* NiSO4·H2O [C2/c]: r²SCAN+U+rVV10 magnetic moment 0.00 μB/formula unit